Computed values

1. RbHgSe (space group Pmm2): r2SCAN with spin–orbit coupling SOC-corrected r2SCAN band gap 1.67 eV
2. C4H14Cl4N2Pd (space group P21/c): r2SCAN with spin–orbit coupling SOC-corrected r2SCAN band gap 1.59 eV
3. YAuO3 (space group Pbcm): r2SCAN with spin–orbit coupling SOC-corrected r2SCAN band gap 2.47 eV
4. C16H15N5O (space group P-1): r2SCAN with spin–orbit coupling SOC-corrected r2SCAN band gap 2.69 eV
5. Mg2CdBr6·12H2O (space group R-3): r2SCAN with spin–orbit coupling SOC-corrected r2SCAN band gap 4.15 eV
6. AgSH (space group Aem2): r2SCAN with spin–orbit coupling SOC-corrected r2SCAN band gap 1.80 eV
7. CaThBr6 (space group C2/m): r2SCAN with spin–orbit coupling SOC-corrected r2SCAN band gap 4.08 eV
8. InSbO3 (space group R3m): r2SCAN with spin–orbit coupling SOC-corrected r2SCAN band gap 3.43 eV
9. FrTl4Cl5 (space group Immm): r2SCAN with spin–orbit coupling SOC-corrected r2SCAN band gap 2.86 eV
10. Nb2P4O15 (space group P21): r2SCAN with spin–orbit coupling SOC-corrected r2SCAN band gap 4.11 eV
11. Rb4As2S5 (space group Cm): r2SCAN with spin–orbit coupling SOC-corrected r2SCAN band gap 2.40 eV
12. BaTeSe (space group C2): r2SCAN with spin–orbit coupling SOC-corrected r2SCAN band gap 0.65 eV
13. Sn2B2O5 (space group P1): r2SCAN with spin–orbit coupling SOC-corrected r2SCAN band gap 2.60 eV
14. In5Cl9 (space group R-3c): r2SCAN with spin–orbit coupling SOC-corrected r2SCAN band gap 3.10 eV
15. KCe(CO3)(PO4) (space group P21): r2SCAN with spin–orbit coupling SOC-corrected r2SCAN band gap 1.30 eV
16. C2H12Br4HgN6 (space group C2/c): r2SCAN with spin–orbit coupling SOC-corrected r2SCAN band gap 3.18 eV